DFT results

Calculations on Na4Ce3TbS8 (R-3m) with r²SCAN yield a width of the fully spin-polarized energy window below the VBM of 2.04 eV and an opposite-spin CBM relative to the overall CBM of 0.14 eV.
With r2SCAN+rVV10, we obtain for C13H14BrCuN3O6 (P-1) a width of the fully spin-polarized energy window below the VBM of 0.01 eV and an opposite-spin CBM relative to the overall CBM of 0.53 eV.
With r2SCAN+U, we obtain for CrRuF6 (R-3) a width of the fully spin-polarized energy window below the VBM of 0.45 eV and an opposite-spin CBM relative to the overall CBM of 0.97 eV.
With r2SCAN+U, we obtain for Sr5Cr3O12F (P63) a width of the fully spin-polarized energy window below the VBM of 2.38 eV and an opposite-spin CBM relative to the overall CBM of 0.86 eV.
With r2SCAN+U, we obtain for garnet-type Mn3Fe2Ge3O12 a width of the fully spin-polarized energy window below the VBM of 0.26 eV and an opposite-spin CBM relative to the overall CBM of 0.85 eV.
Calculations on KCeF4 (Pnma) with r2SCAN+U yield a width of the fully spin-polarized energy window below the VBM of 4.23 eV and an opposite-spin CBM relative to the overall CBM of 0.87 eV.
With r2SCAN+U, we obtain for MnScO3 (P21/c) a width of the fully spin-polarized energy window below the VBM of 1.60 eV and an opposite-spin CBM relative to the overall CBM of 1.66 eV.
Calculations on K9Eu3Si12O32F2 (P-1) with r²SCAN yield a width of the fully spin-polarized energy window below the VBM of 0.01 eV and an opposite-spin CBM relative to the overall CBM of 0.00 eV.